compound & space group & theory & result \\
\hline
orthorhombic B2 H8 Li1 Rb1 & Cmc2$_1$, #36 & DFT-r2SCAN & mean Bader charge (Rb) 0.87 e; mean Bader charge (Li) 0.91 e; mean Bader charge (B) 1.78 e; mean Bader charge (H) -0.67 e \\
AgPtF$_5$ & C2/c & DFT-r2SCAN & mean Bader charge (Ag) 0.89 e; mean Bader charge (Pt) 2.00 e; mean Bader charge (F) -0.58 e \\
HfMnCo$_2$ & Fm$\bar{3}$m & DFT-r2SCAN & mean Bader charge (Hf) 1.48 e; mean Bader charge (Mn) 0.31 e; mean Bader charge (Co) -0.89 e \\
TlNpVO$_6$ & C2 & r²SCAN+U & mean Bader charge (Tl) 0.88 e; mean Bader charge (Np) 2.87 e; mean Bader charge (V) 2.26 e; mean Bader charge (O) -1.00 e \\
SrV$_2$SbO$_8$ & C2/m & r²SCAN+U & mean Bader charge (Sr) 1.71 e; mean Bader charge (V) 2.25 e; mean Bader charge (Sb) 2.84 e; mean Bader charge (O) -1.13 e \\
Nb$_2$Pd$_9$Au & P4/mmm & DFT-r2SCAN & mean Bader charge (Nb) 1.53 e; mean Bader charge (Pd) -0.31 e; mean Bader charge (Au) -0.25 e \\
Mg$_2$Au$_8$Ga & Immm & DFT-r2SCAN & mean Bader charge (Mg) 1.65 e; mean Bader charge (Au) -0.51 e; mean Bader charge (Ga) 0.81 e \\
K$_4$CrO$_4$(NO$_3$)$_2$ & P2$_1$/c & DFT-r2SCAN & mean Bader charge (K) 0.89 e; mean Bader charge (Cr) 2.16 e; mean Bader charge (N) 0.89 e; mean Bader charge (O) -0.75 e \\